Simulation summary

KCdRhF6 in Imma by DFT (r2SCAN) -> mean Bader charge (K) 0.94 e, mean Bader charge (Cd) 1.51 e, mean Bader charge (Rh) 1.68 e, mean Bader charge (F) -0.69 e